| compound | space group | method | result |
|---|---|---|---|
| Ba₂TiS₄ | P2₁/m, #11 | r2SCAN+rVV10 | electron effective mass along the b axis 1.1 m_e; effective mass of electrons at an angle of 7° to the crystallographic c axis 1.6 m_e; effective mass of conduction electrons along a direction inclined 7° to the reciprocal lattice vector a* 10 m_e |
| MnCrGeO₆ | P4₂nm, #102 | r2SCAN+U | in-plane electron effective mass m*_ab 15 m_e |
| lanthanum tungsten nitride | Ama2, #40 | r2SCAN meta-GGA | electron effective mass along [100] 0.27 m_e; electron effective mass along c 0.71 m_e; electron effective mass along the b axis 0.83 m_e |
| Y2SiO4S | Pbcm | r2SCAN meta-GGA | electron effective mass along the b axis 0.43 m_e; electron effective mass along [100] 0.99 m_e; electron effective mass along c 2.0 m_e |
| Na₂MoF₅ | C2/c, #15 | r2SCAN+U | electron effective mass along c 0.67 m_e; electron effective mass along the b axis 15 m_e; conduction-band effective mass along the bc-plane normal 31 m_e |
| Na₂TiVO₅ | Cmc2₁, #36 | r2SCAN+U | electron effective mass along [100] 4.2 m_e; electron effective mass along the b axis 5.3 m_e |
| C₁₄H₁₁NO₂ | P1̄, #2 | r2SCAN+rVV10 | electron effective mass at 19° from the b axis 0.98 m_e; effective mass of conduction electrons along a direction inclined 6° to the reciprocal lattice vector a* 2.0 m_e; electron effective mass at 14° from [011̄] 2.5 m_e |
| KMnO4 | Pnma | r2SCAN meta-GGA | electron effective mass along [100] 5.3 m_e; electron effective mass along the b axis 9.2 m_e; electron effective mass along c 9.9 m_e |
| InIBr | C2, #5 | r2SCAN+rVV10 | electron effective mass in a direction tilted 21 degrees from the perpendicular to the ab plane 2.5 m_e; electron effective mass along the b axis 2.6 m_e; [101̄]-direction electron mass 3.8 m_e |
| RaHCl | P4/nmm, #129 | r2SCAN+rVV10 | in-plane electron effective mass m*_ab 0.46 m_e; electron effective mass along c 0.72 m_e |
| indium(III) chloride | C2/m, #12 | r2SCAN+rVV10 | electron effective mass at 12° from [101] 0.53 m_e; electron effective mass at 11° from [101̄] 0.57 m_e; electron effective mass along the b axis 0.59 m_e |
| Tl2VBr5Cl | I4mm | r2SCAN+U+rVV10 | in-plane electron effective mass m*_ab 2.7 m_e; electron effective mass along c 1.8 m_e |
| InPS4 | C2/m | r2SCAN+rVV10 | electron effective mass along the b axis 0.47 m_e; electron effective mass at 5° from [101̄] 0.68 m_e; electron effective mass in a direction tilted 23 degrees from the perpendicular to the ab plane 0.91 m_e |
| RbCu₂MoBr₈ | P1̄, #2 | r2SCAN+U+rVV10 | electron effective mass at 5° from the b axis 2.3 m_e; electron effective mass at 8° from [101] 9.8 m_e |
| Sr₂MnS₂F₂ | P4̄m2, #115 | r2SCAN meta-GGA | in-plane electron effective mass m*_ab 0.84 m_e; electron effective mass along c 7.7 m_e |
| LaSeCl | Pnma | r2SCAN+rVV10 | electron effective mass along the b axis 0.58 m_e; electron effective mass along [100] 0.64 m_e; electron effective mass along c 0.77 m_e |